Calculated properties

r²SCAN shifted to the HSE06 gap gives orthorhombic indium tantalum fluoride (InTa2F11) (Ibam, #72) a refractive index n (λ → ∞) of 1.57, an ε∞ of 2.46, a real refractive index (589 nm) of 1.59, a double refraction at long wavelengths of 0.045, a birefringence Δn at 589 nm of 0.051 and an Abbe number Vd of 29.